compound, space group, theory, volume of the conventional unit cell [Å³], number of formula units Z
TiZrMo2Si2, "I4mm, No. 107", MACE-MPA-0 (machine-learned potential), 196.2, 2